Simulation summary

Q: What does r²SCAN give for Ga$_{2}$AuRh$_{4}$Cr (P4/mmm, tetragonal)?
A: The d ln M/d ln V is 1.27 and the inverse volume compressibility is 206 GPa.

Task: estimate the r²SCAN result for A15 elemental iron (Pm$\bar{3}$n, cubic).
Answer: d ln M/d ln V 0.60 and inverse volume compressibility 163 GPa
Measurements on Fe (bcc, Im-3m) find a bulk modulus of 168 GPa.

Q: What does r²SCAN give for InCu$_{2}$Gd$_{2}$ (P4/mbm, tetragonal)?
A: The d ln M/d ln V is 0.04 and the inverse volume compressibility is 74.6 GPa.

Task: estimate the r²SCAN result for NiCo$_{2}$Ti (P4/mmm, tetragonal).
Answer: d ln M/d ln V 1.38 and inverse volume compressibility 187 GPa

Task: estimate the r²SCAN result for Pt$_{3}$VLa$_{2}$Ge$_{4}$ (P$\bar{4}$m2, tetragonal).
Answer: d ln M/d ln V 0.93 and inverse volume compressibility 127 GPa

Q: What does r²SCAN give for ZnAgMn (P4/nmm, tetragonal)?
A: The d ln M/d ln V is 0.70 and the inverse volume compressibility is 94.1 GPa.

Q: What does r²SCAN give for Ni6GeTe2 (I4mm)?
A: The d ln M/d ln V is 11.0 and the inverse volume compressibility is 121 GPa.

Task: estimate the r²SCAN result for Zr$_{2}$CrSe$_{4}$ (C2/m, monoclinic).
Answer: d ln M/d ln V 0.57 and inverse volume compressibility 57.5 GPa

Q: What does r²SCAN give for ZrFe2Si2 (I4/mmm)?
A: The d ln M/d ln V is 0.76 and the inverse volume compressibility is 160 GPa.

Q: What does r²SCAN give for PdCu$_{2}$AgF$_{8}$ (C2/m, monoclinic)?
A: The d ln M/d ln V is 0.07 and the inverse volume compressibility is 85.3 GPa.

Task: estimate the r²SCAN result for Ga$_{2}$Ca$_{2}$Ba (C2/m, monoclinic).
Answer: d ln M/d ln V 0.00 and inverse volume compressibility 26.9 GPa

Q: What does r²SCAN give for AuCuHf (P4/mmm, tetragonal)?
A: The d ln M/d ln V is 0.08 and the inverse volume compressibility is 157 GPa.

Q: What does r²SCAN give for NiFe$_{2}$ScC (P4/mmm, tetragonal)?
A: The d ln M/d ln V is 1.35 and the inverse volume compressibility is 155 GPa.

Q: What does r²SCAN give for Rh$_{9}$Fe$_{2}$Cr (P4/mmm, tetragonal)?
A: The d ln M/d ln V is 1.07 and the inverse volume compressibility is 241 GPa.

Q: What does r²SCAN give for ZnPt$_{6}$Fe (P4/mmm, tetragonal)?
A: The d ln M/d ln V is 0.82 and the inverse volume compressibility is 241 GPa.

Q: What does r²SCAN give for Y2ScAuC (P4/mmm)?
A: The d ln M/d ln V is 17.9 and the inverse volume compressibility is 92.9 GPa.

Task: estimate the r²SCAN result for Co5Rh (Amm2).
Answer: d ln M/d ln V 0.61 and inverse volume compressibility 222 GPa

Task: estimate the r²SCAN result for Ga$_{2}$PtNiCo$_{2}$Mn$_{2}$ (P$\bar{4}$m2, tetragonal).
Answer: d ln M/d ln V 0.47 and inverse volume compressibility 177 GPa

Q: What does r²SCAN give for Co$_{8}$Y$_{3}$La (R3m, rhombohedral)?
A: The d ln M/d ln V is 1.15.